## AgCu₂SbSe₄ [#121]
r2SCAN results
nearest-neighbour bond length d(Cu–Se): 2.41 Å
nearest-neighbour bond length d(Sb–Se): 2.58 Å
nearest-neighbour bond length d(Ag–Se): 2.64 Å

## AgScCr2O8 [I-4m2]
r2SCAN results
nearest-neighbour bond length d(Cr–O): 1.65 Å
nearest-neighbour bond length d(Sc–O): 2.20 Å
nearest-neighbour bond length d(Ag–O): 2.28 Å